First-principles data

compound & symmetry & functional & result \\
\hline
B1 hafnium nitride & - & DFT (PBE) & cell volume V 93.74 Å³; number of atoms in the cell 8 \\
BiGe$_{17}$N$_{18}$Zr$_{36}$ & P$\bar{6}$m2, #187 & r2SCAN meta-GGA & cell volume V (Z = 1) 1151 Å³ \\
bridgmanite (magnesium metasilicate) & Pnma, #62 & r2SCAN meta-GGA & cell volume V 162.5 Å³; number of formula units Z 4 \\
O3-NaO$_2$Ti & R$\bar{3}$m, #166 & DFT (PBEsol) & cell volume V (hexagonal axes) 124.5 Å³; number of atoms in the cell 12 \\
Mg2Hg2PbGe3As8 & C2 & PET-OMat-S (machine-learned potential) & cell volume V 871.0 Å³; number of formula units Z 2 \\
lanthanum scandium aluminum oxide La$_2$ScAlO$_6$ & R$\bar{3}$, #148 & HSE06 hybrid DFT & cell volume V (hexagonal axes, 30 atoms) 359.7 Å³ \\
FO$_4$PSn & C2/c, #15 & r2SCAN meta-GGA & cell volume V (28 atoms) 367.4 Å³; volume per atom 13.12 Å³ \\
platinum silicide PtSi$_2$ & Pnnm, #58 & MACE-MPA-0 (machine-learned potential) & cell volume V (Z = 2) 98.20 Å³ \\
scandium indium nitride Sc$_2$InN & R$\bar{3}$m, #166 & GAM & cell volume V (hexagonal axes, Z = 3) 212.2 Å³ \\
Ge$_8$PbSn$_3$ & P3m1, #156 & GFN1-xTB (tight binding) & cell volume V 329.7 Å³; number of atoms in the cell 12 \\
tantalum molybdenum tungsten oxide Ta$_2$MoWO$_{11}$ & R3m, #160 & MACE-MPA-0+D3(BJ) (machine-learned potential) & cell volume V (hexagonal axes) 748.0 Å³; number of atoms in the cell 45 \\
molybdenum phosphide (MoP) & Fm$\bar{3}$m, #225 & MACE-MPA-0 (machine-learned potential) & cell volume V (8 atoms) 118.7 Å³ \\